Simulation summary

With r2SCAN, we obtain for Na3BrCl2 (space group P-3m1, #164) a unit cell volume of 140.6 Å³ and a number of formula units Z of 1.
With HSE06, we obtain for Co2ZnSi (space group Cmmm, #65) a volume of the conventional unit cell of 86.09 Å³ and a number of formula units Z of 2.
With r2SCAN, we obtain for Ba2NdTaO6 (space group Fm-3m, #225) a cell volume (40 atoms) of 642.8 Å³.
With r2SCAN, we obtain for hexagonal LaBr3 (space group P63/m) a cell volume of 254.0 Å³, a number of formula units Z of 2 and a volume per atom of 31.75 Å³.